When Al5P2As2Sb (space group Imm2) (at 2 GPa) is calculated with r2SCAN, the minimum optical phonon frequency ω_min at the Γ point (imaginary modes negative) is 63.78 cm^-1, the lattice thermal conductivity at 300 K, averaged over x, y and z is 33.92 W/m·K and the orientation-averaged phonon thermal conductivity at 300 K for isotopically pure material is 34.22 W/m·K. We ran r²SCAN+rVV10 on CaYb(CN2)I2 (space group Cm, #8) and found that its formation enthalpy is -1.3 eV per atom. We ran r2SCAN on LiRuF5 (space group C2/c, #15) and found that its magnitude of the Ru quadrupole coupling constant is 180 MHz and its highest pure quadrupole resonance frequency of ruthenium is 49.2 MHz. When Pbcn Mo2C(010) on R-3m B6P(10-11) is calculated with r²SCAN+rVV10, the shortest nearest-neighbour distance across the interface is 1.63 Å and the interface dipole is -1.36 eV. When Gd2Co3Ga9 (space group Cmcm, #63) is calculated with r2SCAN (remark: the magnetic order is undecided), the largest atomic magnetic moment is 7.09 Bohr magnetons, the magnetisation μ_0M is 0.00 T, the abs(P(E_F)) is 0.00 % and the magnetic energy difference ΔE = E_other − E_FM (lowest-energy other order) is -3 meV per magnetic atom. We ran G0W0 with spin-orbit coupling on Na2SnTe2S (space group Cmc21, #36) and found that its theoretical VBM–CBM gap is 2.6 eV. When a (110)-oriented CsCl-type LaZn surface (space group Pm-3m, #221) (terminated by LaZn over LaZn) is calculated with r2SCAN, the E_vac − E_F is 2.9 eV. When VMn6Ge (space group P4/mmm) is calculated with r2SCAN, the worst-axis resistivity scaling figure of merit ρ_0 × λ is 13.7 ×10⁻¹⁶ Ω m² and the spin polarization of the current is 45 %. When DySCl (space group P21/c, #14) is calculated with r2SCAN, the static dielectric constant κ is 11. When Y3Ru3Ga (space group Cmcm, #63) is calculated with r2SCAN, the ε″ (interband, 0.5 eV) is 46, the ε″ (interband, 0.75 eV) is 41, the ε″ (interband, 1 eV) is 38, the ε″ (interband, 1.25 eV) is 39, the ε″ (interband, 1.5 eV) is 29 and the ε″ (interband, 2 eV) is 23. We ran r2SCAN on Ca2CoIr3 (space group R-3m, #166) and found that its volume is 17 Å3/atom. We ran r2SCAN on ZnInGa2 (space group P21/m) and found that its ε″ (interband, 0.5 eV) is 138, its ε″ (interband, 0.75 eV) is 103, its ε″ (interband, 1 eV) is 81, its ε″ (interband, 1.25 eV) is 68, its ε″ (interband, 1.5 eV) is 46 and its ε″ (interband, 2 eV) is 26. We ran AM05 on rutile GeO2 (under +6.75% shear between [001] and [110]) and found that its elastic strain energy is 18.82 meV per atom and its shear stress σ_s is 9.415 GPa. We ran r2SCAN on La2YScP4 (space group P2/m, #10) and found that its solar absorptance α_s (opaque) is 63 %, its daylight transmittance of a 10 nm film is 42 %, its hyperbolic bandwidth is 0.00 eV and its absorptive part ε_2 of the interband dielectric function averaged from 800 to 2500 nm is 9.0. We ran r2SCAN on As substituting for Sn (site 1 of 2) in La12InSn3 (space group P4/mmm) (1 in 6) and found that its unit-cell parameter a is 5.028 Å, its c is 20.10 Å, its mean distance between the dopant and its 12 nearest neighbours is 3.471 Å and its atomic volume change ΔΩ/Ω_0 is -1.525 %. We ran r2SCAN on AlBN2 (space group Pmc21, #26) ((100) biaxial strain, ε = -1.2%) and found that its elastic strain energy is 5.297 meV per atom and its average in-plane stress (σ_xx + σ_yy)/2 (tensile > 0) is -8.531 GPa.